First-principles data

| Compound | Space group | Theory | Result |
|---|---|---|---|
| Au3SbS3 | R3c | r²SCAN | energy above hull 3 meV/atom; cohesive energy 3.27 eV/atom; density 8.38 g/cm³; formation energy with spin-orbit coupling -0.158 eV/atom |
| BaScSe2F | P4/mmm | r²SCAN | energy above hull 4 meV/atom; cohesive energy 5.17 eV/atom; density 4.99 g/cm³ |
| K4TlPu3O12 | I4/m | r2SCAN+U | energy above hull 62 meV/atom; density 6.52 g/cm³ |
| SrMn3(PO4)3 | Imma | r2SCAN+U | energy above hull 0.0 meV/atom; density 3.75 g/cm³ |
| KTl3Ce2Se6 | C2/m | r2SCAN+rVV10 | energy above hull 55 meV/atom; cohesive energy 4.02 eV/atom; density 6.36 g/cm³; formation energy with spin-orbit coupling -1.250 eV/atom |
| C14H16F2N2O3 | P-1 | r2SCAN+rVV10 | energy above hull 259 meV/atom; cohesive energy 4.80 eV/atom; density 1.52 g/cm³ |
| HgAlCl5 | P-1 | r2SCAN+rVV10 | energy above hull 54 meV/atom; cohesive energy 2.95 eV/atom; density 3.42 g/cm³; formation energy with spin-orbit coupling -1.363 eV/atom |
| TiCoIrSn | F-43m | r²SCAN | energy above hull 1 meV/atom; cohesive energy 5.49 eV/atom; density 11.42 g/cm³; formation energy with spin-orbit coupling -0.534 eV/atom |
| Ag2TeSe2S | Cmc2_1 | r2SCAN+rVV10 | energy above hull 63 meV/atom; cohesive energy 2.91 eV/atom; density 5.41 g/cm³; formation energy with spin-orbit coupling -0.013 eV/atom |
| TlZnAsO4 | P21 | r²SCAN | energy above hull 0.0 meV/atom; cohesive energy 3.97 eV/atom; density 6.02 g/cm³; formation energy with spin-orbit coupling -1.403 eV/atom |
| C5H7ClNO4PZn | P2_1/c | r2SCAN+rVV10 | energy above hull 125 meV/atom; cohesive energy 4.70 eV/atom; density 2.15 g/cm³ |
| C24H20N2O10Pb2 | P-1 | r2SCAN+rVV10 | energy above hull 161 meV/atom; cohesive energy 5.17 eV/atom; density 2.63 g/cm³; formation energy with spin-orbit coupling -0.403 eV/atom |